Calculations on CsRbMg2Cl6 [#225] with r2SCAN+D3(BJ)-ATM yield a highest zone-centre vibration of the computed cell of 289.4 cm⁻¹ and an energy of mixing from RbMgCl3 and CsMgCl3 in the Pm-3m structure of 1.442 meV/atom. Calculations on BaSr2V2O8 [R3m] with WC yield a hole mass (harmonic mean over directions) of 2.198 m_e.